DFT results

crystal	space group	case	functional	remark	result	expt.
Ba2Sb2O7	Imma	(121) surface	r2SCAN+rVV10	may be polar	surface energy σ 1.43 J/m2	-
Mn7Al2O6	C2/m	-	PBEsol+DMFT	-	largest persistent d-electron local moment in the paramagnet 4.654 μ_B; largest instantaneous d-electron local moment 4.695 μ_B	-
LaPt2Sr	P2_1/m, monoclinic	-	r²SCAN	-	interband part of Im ε(ω) at a photon energy of 0.5 eV 39; interband part of Im ε(ω) at a photon energy of 0.75 eV 14; interband part of Im ε(ω) at a photon energy of 1 eV 11; interband part of Im ε(ω) at a photon energy of 1.25 eV 10; interband part of Im ε(ω) at a photon energy of 1.5 eV 12; interband part of Im ε(ω) at a photon energy of 2 eV 15	-
YPd2Sn	Fm-3m	-	HISS	-	DOS near EF (about ±0.2 eV) 0.377 states/eV per atom; average Fermi velocity 6.729 10⁵ m/s	-
ordered chalcopyrite zinc tin diphosphide	-	-	HSE06	-	formation energy per atom -0.25 eV per atom	formation enthalpy = -0.224 eV/atom
Ca2F8Zr(110) slab	I-42m, tetragonal	-	r²SCAN	-	surface energy σ 0.52 J/m2	-
B4Ir3La2Rh2	Fmmm, orthorhombic	-	r²SCAN	-	real part of the dielectric function at 633 nm 2.6; optical dielectric constant (imaginary part, 633 nm) 22	-
KPdSe3U	Cmcm, orthorhombic	-	r2SCAN+rVV10 shifted to the HSE06 gap	-	calculated optical absorption onset relative to Eg 0.29 eV; threshold energy for direct absorption of 10 per micrometer 1.09 eV; ideal PCE at 0.5 μm absorber thickness (direct transitions only) 17.8 %	-
AlIrO4	Cmmm, orthorhombic	-	r²SCAN	-	ρ 7.96 g/cm^3; E_hull (compound itself excluded from the hull) 41 meV atom⁻¹; E_coh 5.52 eV per atom; DOS at the Fermi level 0.03 per eV per atom	-
Ga2SnTe	I-42d, tetragonal	-	r²SCAN	-	lowest Γ-point phonon frequency excluding acoustic modes (imaginary reported as negative) 51.19 cm-1	-
AgAlTi	P6_3/mmc, hexagonal	-	SG4	-	C33 177.0 GPa; C44 51.77 GPa; Poisson's ratio (Voigt–Reuss–Hill average) 0.286; longitudinal sound velocity vl (polycrystalline) 5.693 km s⁻¹; S-wave velocity of the polycrystalline material 3.114 km s⁻¹; Debye temperature ΘD from the average sound velocity 408.7 K	-
AlSrZn	C2/m, monoclinic	-	r²SCAN	-	second-order elastic constant C46 10.5 GPa	-
Ti7W6	R-3m, rhombohedral	-	rVV10	-	calculated band gap Eg 0.00 eV	-
YCo4Si2	P42/mnm	(210) surface	r²SCAN	-	surface energy σ 1.94 J/m2	-
MnO4Ti	P2_1/c, monoclinic	temperature: 600 K	r2SCAN+U	-	κL along a 6.4 W/(m·K); lattice thermal conductivity along [010] 5.8 W/(m·K); κL,c 7.1 W/(m·K)	-
PdSnSe3	C2/m	-	r2SCAN+rVV10	-	electron effective mass me* along the b direction 0.26 m_0; electron effective mass me* at 8° from the (001) normal 0.27 m_0; electron m* at 8° relative to the a axis 1.1 m_0	-
BaCaN3Re	P6_3/mmc, hexagonal	-	r2SCAN with spin–orbit coupling	-	r2SCAN Eg w/ SOC 2.50 eV	-
Ca2O8Ru3	C2/m, monoclinic	-	r²SCAN	-	mean phonon frequency ⟨ω⟩ for Ca atoms 220 cm-1; mean phonon frequency ⟨ω⟩ for Ru atoms 235 cm-1; mean phonon frequency ⟨ω⟩ for O atoms 439 cm-1	-
C16H14BrCuN2O	P-1	-	r2SCAN+rVV10	-	conduction-band effective mass at 19° from [101] 3.1 m_0; electron m* at 23° relative to the a axis 4.7 m_0; me* at 19° from the (010) plane normal 26 m_0	-
C2Mo3	R-3c, rhombohedral	-	r²SCAN	-	compression modulus 312 GPa	-
BeMnS2	I-42d, tetragonal	at p = 4.5 GPa	HSE06+BSE	-	binding energy of the first direct exciton 0.403 eV; photon energy of the first optically allowed exciton resonance 3.435 eV; onset energy of strong light absorption (abs. coeff. 10/μm) 3.318 eV; reflectivity at 589 nm 18.66 %; optical constant n at 589 nm 2.521	-
Nb3SnTa4	P4/mmm, tetragonal	119Sn nuclear gamma resonance (NGR) spectrum	r²SCAN	-	chemical isomer shift of tin relative to SnO2 or CaSnO3 1.32 mm/s; Sn quadrupole splitting -0.16 mm/s; EFG tensor eigenvalue Vzz for Sn 1.89 ×10²¹ V/m²; (Vxx − Vyy)/Vzz at the Sn site 0.00	-
HfZrSnS6	R3	at 2 GPa	HSE06+D3(BJ)	-	volume per atom 20.7 Å³/atom	-
Ba3Cr2O8 (barium chromate(V))	Cc, monoclinic	-	r2SCAN+U	-	electron effective mass me* along the b direction 19 m_0; electron m* at 8° relative to the a axis 27 m_0; electron effective mass me* at 8° from the (001) normal 42 m_0	-
GdOSbTa	P4/nmm, tetragonal	-	PBEsol	-	volume per atom 19.3 Å³/atom	-
CuSb2Yb	P4/nmm, tetragonal	-	r²SCAN	-	Yb 5d contribution to N(EF) in states per eV per Yb atom 0.28; Yb 4f contribution to N(EF) in states per eV per Yb atom 1.04; Cu 3d contribution to N(EF) in states per eV per Cu atom 0.13; Sb 5s contribution to N(EF) in states per eV per Sb atom 0.031; Sb 5p contribution to N(EF) in states per eV per Sb atom 0.41	-
AgAs3Rb2Se6	P2_1/c, monoclinic	Sn at the As position, lattice site 4e (0.34, 0.54, 0.37), growth environment where the defect forms most readily	r2SCAN+rVV10 with HSE06 band edges	-	ΔEf(q = +1) with the Fermi energy at the VBM 0.54 eV; ΔEf(q = 0) with the Fermi energy at the VBM 0.83 eV; ΔEf(q = -1) with the Fermi energy at the VBM 1.58 eV	-
ZnSe (zinc monoselenide)	F-43m, cubic	interstitial Cl diffusion, zinc-blende, 1+ charge state	r²SCAN	-	migration barrier in all three dimensions 0.59 eV	-
BiIn2S4	Imma	-	r2SCAN+rVV10	-	per-atom electron population of the occupied S(3p) states 4.6; centre of gravity of the occupied S 3p states with respect to the Fermi energy -4.20 eV	-
alpha-Al4C4Si	-	C-on-Si antisite defect	r2SCAN with HSE06 band edges	-	FWHM at 300 K of the luminescence from electron capture by a centre of charge +1 0.55 eV	-
InGaAs2	I-42d	holes	HSE06 with spin–orbit coupling	-	S (300 K, doping 1e+18 cm⁻³) 436 μV K⁻¹; S (300 K, doping 1e+19 cm⁻³) 244 μV K⁻¹; S (300 K, doping 1e+20 cm⁻³) 95 μV K⁻¹; S (300 K, doping 1e+21 cm⁻³) 38 μV K⁻¹	-
B4MoRh2	Immm, orthorhombic	-	r²SCAN	-	second-order elastic constant C11 478 GPa; second-order elastic constant C12 227 GPa; second-order elastic constant C13 220 GPa; second-order elastic constant C22 501 GPa; second-order elastic constant C23 220 GPa; second-order elastic constant C33 558 GPa	-